DFT results

According to r²SCAN, PtAlTeO6 [No. 102] has a mean Bader effective charge QB of Pt of 1.64 e, a mean Bader effective charge QB of Al of 2.59 e, a mean Bader effective charge QB of Te of 2.96 e and a mean Bader effective charge QB of O of -1.20 e.
At the r²SCAN level, the scandium tin arsenide Sc5Sn2As [No. 140] (remark: metallic, and in good metals electrons carry most of the heat) shows a Pugh's ratio B/G of 2.17, a longitudinal acoustic velocity of 4.87 km s⁻¹, a vt of 2.60 km s⁻¹, a Debye velocity of 2.90 km s⁻¹, a θD of 307 K and a lower limit of lattice thermal conductivity of 0.71 W/mK.